AuRhTi in Imm2, #44
functional: r2SCAN
convex hull distance ΔE_hull: 26 meV/atom
E_coh: 5.14 eV/atom
electronic density of states at the Fermi level N(E_F): 0.45 per eV per atom
unrenormalised electronic heat capacity coefficient: 3.21 mJ/(mol K²)
density: 12.29 g/cm³
DFT+SOC formation energy: -0.637 eV/atom

ScPt2Ga7 in I4/mmm
functional: r2SCAN
convex hull distance ΔE_hull: 0.0 meV/atom
E_coh: 4.13 eV/atom
electronic density of states at the Fermi level N(E_F): 0.24 per eV per atom
unrenormalised electronic heat capacity coefficient: 5.6 mJ/(mol K²)
density: 8.88 g/cm³
DFT+SOC formation energy: -0.601 eV/atom

Ba2PdAu in P4/mmm
functional: r2SCAN
convex hull distance ΔE_hull: 36 meV/atom
E_coh: 3.56 eV/atom
electronic density of states at the Fermi level N(E_F): 0.52 per eV per atom
unrenormalised electronic heat capacity coefficient: 4.88 mJ/(mol K²)
density: 7.94 g/cm³
DFT+SOC formation energy: -0.646 eV/atom

BaCaCuGe2Si in Fmmm, #69
functional: r2SCAN
convex hull distance ΔE_hull: 29 meV/atom
E_coh: 3.97 eV/atom
electronic density of states at the Fermi level N(E_F): 0.16 per eV per atom
unrenormalised electronic heat capacity coefficient: 2.28 mJ/(mol K²)
density: 4.82 g/cm³